Sr2NiCuN [P4/mmm] by r2SCAN → Sr 4d projected DOS at the Fermi level (states/eV per Sr atom) 0.43, Ni 3d projected DOS at the Fermi level (states/eV per Ni atom) 0.64, Cu 3d projected DOS at the Fermi level (states/eV per Cu atom) 0.031, N 2p projected DOS at the Fermi level (states/eV per N atom) 0.37
Ca2MgIn9 [P4/mmm] by r2SCAN → Ca 3d projected DOS at the Fermi level (states/eV per Ca atom) 0.39, In 5s projected DOS at the Fermi level (states/eV per In atom) 0.11, In 5p projected DOS at the Fermi level (states/eV per In atom) 0.34
SrPd2Ga3 [P6/mmm] by r2SCAN → Sr 4d projected DOS at the Fermi level (states/eV per Sr atom) 0.57, Pd 4d projected DOS at the Fermi level (states/eV per Pd atom) 0.29, Ga 4s projected DOS at the Fermi level (states/eV per Ga atom) 0.047, Ga 4p projected DOS at the Fermi level (states/eV per Ga atom) 0.50
AuGaGe [P63mc] by r2SCAN → Au 5d projected DOS at the Fermi level (states/eV per Au atom) 0.065, Ga 4s projected DOS at the Fermi level (states/eV per Ga atom) 0.11, Ga 4p projected DOS at the Fermi level (states/eV per Ga atom) 0.17, Ge 4s projected DOS at the Fermi level (states/eV per Ge atom) 0.098, Ge 4p projected DOS at the Fermi level (states/eV per Ge atom) 0.21
Nb2NiPd [P4/mmm] by r2SCAN → Nb 4d projected DOS at the Fermi level (states/eV per Nb atom) 1.11, Ni 3d projected DOS at the Fermi level (states/eV per Ni atom) 0.76, Pd 4d projected DOS at the Fermi level (states/eV per Pd atom) 0.28
FeCo [Amm2] by r2SCAN → Fe 3d projected DOS at the Fermi level (states/eV per Fe atom) 0.41, Co 3d projected DOS at the Fermi level (states/eV per Co atom) 0.49
YZnGa [P-6m2] by r2SCAN → Y 4d projected DOS at the Fermi level (states/eV per Y atom) 1.16, Zn 3d projected DOS at the Fermi level (states/eV per Zn atom) 0.020, Ga 4s projected DOS at the Fermi level (states/eV per Ga atom) 0.008, Ga 4p projected DOS at the Fermi level (states/eV per Ga atom) 0.30
Pt2NbGe [Pmma] by r2SCAN → Pt 5d projected DOS at the Fermi level (states/eV per Pt atom) 0.37, Nb 4d projected DOS at the Fermi level (states/eV per Nb atom) 0.94, Ge 4s projected DOS at the Fermi level (states/eV per Ge atom) 0.055, Ge 4p projected DOS at the Fermi level (states/eV per Ge atom) 0.31
HgCr2Se4 [Fd-3m] by r2SCAN → Hg 5d projected DOS at the Fermi level (states/eV per Hg atom) 0.001, Cr 3d projected DOS at the Fermi level (states/eV per Cr atom) 0.00, Se 4p projected DOS at the Fermi level (states/eV per Se atom) 0.004
Y10PtAl3 [P63/mmc] by r2SCAN → Y 4d projected DOS at the Fermi level (states/eV per Y atom) 0.79, Pt 5d projected DOS at the Fermi level (states/eV per Pt atom) 0.10, Al 3p projected DOS at the Fermi level (states/eV per Al atom) 0.35
AuSn4Se2S [P2/m] by r2SCAN+rVV10 → Au 5d projected DOS at the Fermi level (states/eV per Au atom) 0.043, Sn 5s projected DOS at the Fermi level (states/eV per Sn atom) 0.057, Sn 5p projected DOS at the Fermi level (states/eV per Sn atom) 0.36, Se 4p projected DOS at the Fermi level (states/eV per Se atom) 0.16, S 3p projected DOS at the Fermi level (states/eV per S atom) 0.11
CaMoB3 [P21/m] by r2SCAN → Ca 3d projected DOS at the Fermi level (states/eV per Ca atom) 0.23, Mo 4d projected DOS at the Fermi level (states/eV per Mo atom) 0.64, B 2p projected DOS at the Fermi level (states/eV per B atom) 0.083
NbCrB2 [Amm2] by r2SCAN → Nb 4d projected DOS at the Fermi level (states/eV per Nb atom) 0.59, Cr 3d projected DOS at the Fermi level (states/eV per Cr atom) 1.19, B 2p projected DOS at the Fermi level (states/eV per B atom) 0.099
TaNb2VTe8 [R3m] by r2SCAN+rVV10 → Ta 5d projected DOS at the Fermi level (states/eV per Ta atom) 0.93, Nb 4d projected DOS at the Fermi level (states/eV per Nb atom) 0.77, V 3d projected DOS at the Fermi level (states/eV per V atom) 0.65, Te 5s projected DOS at the Fermi level (states/eV per Te atom) 0.008, Te 5p projected DOS at the Fermi level (states/eV per Te atom) 0.15
ScPd6Al [P4/mmm] by r2SCAN → Sc 3d projected DOS at the Fermi level (states/eV per Sc atom) 0.44, Pd 4d projected DOS at the Fermi level (states/eV per Pd atom) 0.67, Al 3p projected DOS at the Fermi level (states/eV per Al atom) 0.17
LaRuSi [P4/nmm] by r2SCAN → La 5d projected DOS at the Fermi level (states/eV per La atom) 1.20, La 4f projected DOS at the Fermi level (states/eV per La atom) 0.080, Ru 4d projected DOS at the Fermi level (states/eV per Ru atom) 0.45, Si 3p projected DOS at the Fermi level (states/eV per Si atom) 0.25
V6AuGa [C2/m] by r2SCAN → V 3d projected DOS at the Fermi level (states/eV per V atom) 0.83, Au 5d projected DOS at the Fermi level (states/eV per Au atom) 0.13, Ga 4s projected DOS at the Fermi level (states/eV per Ga atom) 0.014, Ga 4p projected DOS at the Fermi level (states/eV per Ga atom) 0.17
Pd6Te [R-3m] by r2SCAN → Pd 4d projected DOS at the Fermi level (states/eV per Pd atom) 0.61, Te 5s projected DOS at the Fermi level (states/eV per Te atom) 0.086, Te 5p projected DOS at the Fermi level (states/eV per Te atom) 0.49
Ba3BiRh2O9 [P-3m1] by r2SCAN → Ba 5d projected DOS at the Fermi level (states/eV per Ba atom) 0.044, Bi 6s projected DOS at the Fermi level (states/eV per Bi atom) 0.002, Bi 6p projected DOS at the Fermi level (states/eV per Bi atom) 0.010, Rh 4d projected DOS at the Fermi level (states/eV per Rh atom) 0.92, O 2p projected DOS at the Fermi level (states/eV per O atom) 0.16
HfCu2Ag [Fm-3m] by r2SCAN → Hf 5d projected DOS at the Fermi level (states/eV per Hf atom) 1.39, Cu 3d projected DOS at the Fermi level (states/eV per Cu atom) 0.14, Ag 4d projected DOS at the Fermi level (states/eV per Ag atom) 0.067
Sc2W3Ge4 [P21/c] by r2SCAN → Sc 3d projected DOS at the Fermi level (states/eV per Sc atom) 0.27, W 5d projected DOS at the Fermi level (states/eV per W atom) 0.66, Ge 4s projected DOS at the Fermi level (states/eV per Ge atom) 0.008, Ge 4p projected DOS at the Fermi level (states/eV per Ge atom) 0.077
Zr4FeZn [P4/mcc] by r2SCAN → Zr 4d projected DOS at the Fermi level (states/eV per Zr atom) 1.15, Fe 3d projected DOS at the Fermi level (states/eV per Fe atom) 0.53, Zn 3d projected DOS at the Fermi level (states/eV per Zn atom) 0.016
Y3MgCu4 [R-3m] by r2SCAN → Y 4d projected DOS at the Fermi level (states/eV per Y atom) 0.96, Cu 3d projected DOS at the Fermi level (states/eV per Cu atom) 0.10
SrPdIn4 [Cmcm] by r2SCAN → Sr 4d projected DOS at the Fermi level (states/eV per Sr atom) 0.34, Pd 4d projected DOS at the Fermi level (states/eV per Pd atom) 0.17, In 5s projected DOS at the Fermi level (states/eV per In atom) 0.069, In 5p projected DOS at the Fermi level (states/eV per In atom) 0.30
V2Mo2C3 [C2/m] by r2SCAN → V 3d projected DOS at the Fermi level (states/eV per V atom) 0.89, Mo 4d projected DOS at the Fermi level (states/eV per Mo atom) 0.69, C 2p projected DOS at the Fermi level (states/eV per C atom) 0.073
YRh4In [F-43m] by r2SCAN → Y 4d projected DOS at the Fermi level (states/eV per Y atom) 0.72, Rh 4d projected DOS at the Fermi level (states/eV per Rh atom) 1.25, In 5s projected DOS at the Fermi level (states/eV per In atom) 0.23, In 5p projected DOS at the Fermi level (states/eV per In atom) 0.20
Hf3Zr3CuSb2 [P-62m] by r2SCAN → Hf 5d projected DOS at the Fermi level (states/eV per Hf atom) 0.84, Zr 4d projected DOS at the Fermi level (states/eV per Zr atom) 0.81, Cu 3d projected DOS at the Fermi level (states/eV per Cu atom) 0.20, Sb 5s projected DOS at the Fermi level (states/eV per Sb atom) 0.007, Sb 5p projected DOS at the Fermi level (states/eV per Sb atom) 0.058
HfZrTiNi2Pd2As4 [Pm] by r2SCAN → As 4p projected DOS at the Fermi level (states/eV per As atom) 0.065
CaNi2Si3 [C2/m] by r2SCAN → Ca 3d projected DOS at the Fermi level (states/eV per Ca atom) 0.20, Ni 3d projected DOS at the Fermi level (states/eV per Ni atom) 0.24, Si 3p projected DOS at the Fermi level (states/eV per Si atom) 0.17
Hf3Co2Si3 [Cmcm] by r2SCAN → Hf 5d projected DOS at the Fermi level (states/eV per Hf atom) 0.64, Co 3d projected DOS at the Fermi level (states/eV per Co atom) 0.76, Si 3p projected DOS at the Fermi level (states/eV per Si atom) 0.12
Ti5Ge4 [P41212] by r2SCAN → Ti 3d projected DOS at the Fermi level (states/eV per Ti atom) 1.05, Ge 4s projected DOS at the Fermi level (states/eV per Ge atom) 0.006, Ge 4p projected DOS at the Fermi level (states/eV per Ge atom) 0.093
Nb3FeB7 [Cmcm] by r2SCAN → Nb 4d projected DOS at the Fermi level (states/eV per Nb atom) 0.43, Fe 3d projected DOS at the Fermi level (states/eV per Fe atom) 0.79, B 2p projected DOS at the Fermi level (states/eV per B atom) 0.077